Simulation summary

Al2AsO8Ta (Cmmm) was studied in HISS (remark: doubtful), where its electron band mass equals 0.69 m₀.